Computed values

r2SCAN with spin–orbit coupling gives Ni2Ru in C2/m a spin magnetization of 0.44 T. r2SCAN with spin–orbit coupling gives SrMn(PO4)2 in P-3 a spin magnetization of 0.25 T. r2SCAN with spin–orbit coupling gives MgTi2Co3 in P4/mmm a spin magnetization of 0.20 T. r2SCAN with spin–orbit coupling gives CrCoNi14 in Amm2 a spin magnetization of 0.98 T. r2SCAN with spin–orbit coupling predicts that MnNiGe in P-62m has a spin magnetization of 1.04 T. r2SCAN with spin–orbit coupling predicts that Ti2FeRh in P4/mmm has a spin magnetization of 0.14 T. r2SCAN with spin–orbit coupling predicts that Ni4Rh in I4/mmm has a spin magnetization of 0.82 T. r2SCAN with spin–orbit coupling predicts that Sc3Fe7Ga2 in R-3m has a spin magnetization of 0.86 T.